Simulation summary

Q: What does MACE-MPA-0 (machine-learned potential) give for LuScAs2O8 in I-4?
A: The conventional cell volume is 267.9 Å³ and the number of formula units Z is 2.